DFT results

At the r2SCAN level, orthorhombic molybdenum trioxide in Pna2₁, no. 33 (at T = 600 K) shows a median vg of heat-carrying phonons along the κ_max direction of 3.0 km/s and a median relaxation time of heat-carrying phonons along the highest-κ direction of 0.57 ps.